formula & space group & case & method & remark & result \\
\hline
LaAg$_6$Cd$_5$ & I4$_1$/a & - & r2SCAN & - & bulk modulus B$_0$ 79 GPa \\
Zn$_2$SnGeAs$_4$ & Ama2 & - & PBEsol & - & mean atomic volume 23.8 A^3/atom \\
Sc$_3$CuZn$_2$ & Cmmm & - & r2SCAN & - & magnitude of the Zn quadrupole coupling constant 0.270 MHz; highest zero-field quadrupole resonance frequency of the Zn nuclei 0.076 MHz \\
TaNb$_3$Mo & P$\bar{1}$ & - & r2SCAN & - & DOS at the Fermi level (SOC included) 1.12 per eV per atom \\
W$_5$Si$_3$(110) grown on SnSe$_2$(0001) & - & - & r2SCAN+rVV10 & - & minimum atom–atom distance between film and substrate 2.27 Å; interface dipole Δ -0.90 eV \\
PdAl3 & P21/m & - & r2SCAN & - & mean atomic volume 15.4 A^3/atom \\
YGaO3 & C2/c & - & r2SCAN & - & static dielectric constant ε$_0$ 12.4 \\
La$_2$InTe & Cmcm & - & r2SCAN+D4 & - & mean atomic volume 33.5 A^3/atom \\
BaBiSbO$_6$ & P$\bar{3}$1c & substitutional F on the O site, equilibrated with the crystal's decomposition phases & r2SCAN with HSE06 band edges & further charges may be stable & defect formation energy with E$_F$ halfway between the VBM and CBM 0.63 eV \\
MnSnSb & Fmmm & - & r2SCAN & - & orbital-resolved DOS at E$_F$ for Mn 3d (eV⁻¹ per Mn atom) 0.56; orbital-resolved DOS at E$_F$ for Sn 5s (eV⁻¹ per Sn atom) 0.048; orbital-resolved DOS at E$_F$ for Sn 5p (eV⁻¹ per Sn atom) 0.37; orbital-resolved DOS at E$_F$ for Sb 5s (eV⁻¹ per Sb atom) 0.035; orbital-resolved DOS at E$_F$ for Sb 5p (eV⁻¹ per Sb atom) 0.37 \\
MoNiPt$_2$ & Pmmn & - & r2SCAN & - & DOS at E$_F$ 0.89 per eV per atom \\
Na$_2$ZnH$_4$ & Pnma & - & r2SCAN & - & E$_f$ -0.23 eV/atom \\
LiCuO & I4/mmm & - & r2SCAN & - & E_above_hull 0.0 meV atom⁻¹; cohesive energy per atom 4.07 eV/atom; ρ 4.26 g/cm3 \\
ordered Mg$_{0.5}$Hg$_{0.5}$Te & Pmn2$_1$ & under uniaxial strain of +0.75% in the [010] direction & rSCAN & - & calculated VBM–CBM gap 0.91 eV \\
ordered CGe$_{0.5}$Si$_{4.5}$ & P3m1 & - & HSE06 & - & stiffness matrix element C33 299.6 GPa; stiffness matrix element C44 64.24 GPa; ν$_H$ 0.220; H$_V$ (empirical estimate) 11.54 GPa; longitudinal wave velocity of the polycrystalline aggregate 8.630 km s⁻¹; transverse sound velocity v$_t$ of the polycrystalline aggregate 5.172 km s⁻¹ \\
W$_2$MnRh$_9$ & P4/mmm & - & r2SCAN + spin-orbit coupling & - & tungsten orbital moment m$_{orb}$ for S ∥ c -0.008 μ_B; m$_L$(W) with spins along the a direction -0.003 μ_B \\